Zr2Pt3Si4 (Cmce)
functional: DFT-r2SCAN
avg. Bader vol. (Zr): 14.2 Å³
avg. Bader vol. (Pt): 20.9 Å³
avg. Bader vol. (Si): 12.4 Å³

Au3Mg2Sc2Zn (P-4m2), substitutional silver impurity at the magnesium site, 1 of 8 replaced
functional: DFT-HSE06
electronic DOS in a window of about ±0.4 eV centered on the Fermi energy: 0.412 states/eV per atom

BiPu2Te6Tl3 (C2/m)
functional: r2SCAN+rVV10
me*: 11.00 m0

CaHgPb (P63/mmc)
functional: DFT-r2SCAN
L*: 86
CIELAB a*: 1
CIE 1976 b* coordinate: 4
C* (CIELAB color): 4

chalcopyrite silver gallium diselenide
functional: DD-r2SCANH with spin-orbit coupling
calculated band gap Eg: 1.53 eV
lab value: band gap 1.8 eV (chalcopyrite, 298 K, direct)

GeMgZn (P4/nmm)
functional: DFT-r2SCAN
interband ε2 at 0.5 eV: 17
interband ε2 at 0.75 eV: 12
interband ε2 at 1 eV: 10
interband ε2 at 1.25 eV: 6.2
interband ε2 at 1.5 eV: 4.8
interband ε2 at 2 eV: 12

LaCrSbO6 (Cc), at 600 K
functional: r2SCAN+U
force from third-order IFCs as % of that from second-order IFCs at classical thermal displacements: 21
percent of heat-carrying phonon scattering due to four-phonon processes: 9
percentage contribution of tunneling to thermal conductivity: 22

Rb2SSe2V (C2/m)
functional: r2SCAN+rVV10 shifted to the HSE06 gap
calculated absorption onset relative to the band gap: 0.17 eV
direct-transition absorption onset at α = 10 × 10⁴ cm⁻¹: 3.19 eV
direct-transition absorption coefficient α(589 nm): 0.00 per μm
ideal solar cell efficiency for a 0.5 μm thick absorber with direct absorption only: 13.2 %

NiZn5Zr (P4/mmm)
functional: DFT-r2SCAN
density of states at the Fermi level: 0.37 per eV per atom

K3PtH5 (P4/mbm), holes
functional: r2SCAN+SOC
S at carrier concentration 1e+18 cm⁻³ and T = 300 K: 593 μV/K
S at carrier concentration 1e+19 cm⁻³ and T = 300 K: 395 μV/K
S at carrier concentration 1e+20 cm⁻³ and T = 300 K: 206 μV/K
S at carrier concentration 1e+21 cm⁻³ and T = 300 K: 62 μV/K

VIrSn (F-43m)
functional: DFT-r2SCAN
powder SHG coefficient: 185 pm/V
d_max for E(2ω) ∥ E(ω): 252 pm/V
refractive index: 5.248
Miller's rule coefficient Δ: 0.010 pm/V

TiVW (P4/nmm)
functional: DFT-r2SCAN
asymmetry parameter of the electric field gradient at W: 0.00

filled skutterudite P12Ru4Th
functional: DFT-r2SCAN
stiffness coefficient c11: 353 GPa
stiffness coefficient c12: 91.1 GPa
stiffness coefficient c44: 126 GPa

Sr3Tm2Si5 (P21/m)
functional: DFT-r2SCAN
decomposition energy (negative if stable): 55 meV per atom
total density of states (TDOS) at EF: 0.38 per eV per atom

Fr2NaCeBr6 (Fm-3m)
functional: r2SCAN+U
magnitude of the Ce spin magnetic moment with spin-orbit coupling: 0.99 Bohr magnetons
total spin moment M_spin with spin–orbit coupling (SOC): 0.99 μB per formula unit

non-crystalline LaAlO3, substitutional arsenic impurity at the aluminum site
functional: DFT-HSE06
remark: this method failed its lab check; a learned potential made the glass
std. dev. of the +2/+1 charge transition level (above VBM, over sites): 0.27 eV
std. dev. of the +1/0 charge transition level (above VBM, over sites): 0.24 eV
std. dev. of the 0/-1 charge transition level (above VBM, over sites): 0.18 eV
std. dev. of the +2/0 charge transition level (above VBM, over sites): 0.24 eV

AlIn2N4Sc (R-3m)
functional: DFT-PBEsol
minimum optical phonon frequency ω_min at the Γ point (imaginary modes negative): 92.88 cm⁻¹
mean electronic dielectric constant ε∞: 8.404
mean long-wavelength refractive index: 2.899

WSb2O6 (Aea2)
functional: DFT-r2SCAN
formation enthalpy: -1.81 eV per atom

AlMnNi2 (I4/mmm)
functional: DFT-r2SCAN
average volume per atom: 12.0 Å^3/atom

B6V2W (P6/mmm)
functional: DFT-PBEsol
ρ(300 K): 18.3 μΩ·cm

CdMg3Te4 (P-4m2), tellurium vacancy defect, 2g (0, 0.5, 0.63)
functional: DD-RSH-CAM
E(2+/0) - E_VBM: 1.67 eV
E_CBM - E(2+/0): 1.73 eV
E(0/1-) - E_VBM: 2.98 eV
E_CBM - E(0/1-): 0.41 eV
E(1-/2-) - E_VBM: 3.12 eV
E_CBM - E(1-/2-): 0.28 eV

V5W2 (R-3m)
functional: WC
electronic DOS in a window of about ±0.2 eV centered on the Fermi energy: 1.272 states/eV per atom

Ca5Cr3O13 (P1)
functional: r2SCAN+U
hydrostatic pressure coefficient of the energy gap: -8.0 meV/GPa
calculated volume deformation potential of the band gap aV: 0.55 eV
calculated slope of the minimum direct gap vs. ln(V/V0): 0.14 eV
volume scaling exponent of the magnetic moment: 0.03
bulk modulus of elasticity: 68.7 GPa

vanadium fluorophosphate(11-1) surface (C2/c), terminated by a half-occupied layer of O over P, a half-occupied layer of O and 2 O, from the bulk band edges
functional: r2SCAN+U
surface EA: 8.41 eV

lithium rubidium molybdate (Cc), lithium vacancy defect
functional: DFT-HSE06
E(1+/1-) - E_VBM: 1.27 eV
E_CBM - E(1+/1-): 4.87 eV

BaPPt(111) surface (P213), terminated by P over 3 Pt and, on the other side, terminated by Ba over Pt
functional: DFT-r2SCAN
surface energy averaged over both terminations: 0.82 J m⁻²
isotropic part of the mean tensile surface stress: 0.5 N/m

In5Zn (C2/m)
functional: DFT-r2SCAN
hyperbolic window width: 0.00 eV
average imaginary part of the interband relative permittivity (800–2500 nm): 46

La4NiPt3Si4 (C2)
functional: DFT-HSE06
electronic DOS in a window of about ±0.4 eV centered on the Fermi energy: 0.510 states/eV per atom

Ag6InSr12 (Im-3)
functional: DFT-r2SCAN
PDOS(EF) of strontium 4d orbitals per eV per atom of Sr: 0.76
PDOS(EF) of silver 4d orbitals per eV per atom of Ag: 0.021
PDOS(EF) of indium 5s orbitals per eV per atom of In: 0.005
PDOS(EF) of indium 5p orbitals per eV per atom of In: 1.17

X2-Y2SiO5 (C2/c)
functional: DFT-r2SCAN
a-axis CTE at 300 K: 0.5 ppm/K
thermal expansion coefficient along the b axis at 300 K: 5.5 ppm/K
linear thermal expansion coefficient along the c axis at 300 K: 8.5 ppm/K
lab value: linear thermal expansion coefficient 8 10⁻⁶/K (approximate value)

BFe2O5Sc (Pbam)
functional: r2SCAN+U
density of states effective mass for electrons: 1.6 m0
Nc at 300 K: 5.1e+19 cm⁻³
separation between the lowest conduction band and the next one of the same spin: 0.03 eV
absolute energy difference between the majority- and minority-spin conduction band edges: 0.21 eV
hole effective mass mh*: 5.8 m0
density of states effective mass of holes: 7.9 m0

CdS4Zn3 (P-43m), zinc vacancy defect
functional: r2SCAN with HSE06 band edges
emission linewidth at 300 K for electron capture by the -1 charge state: 0.37 eV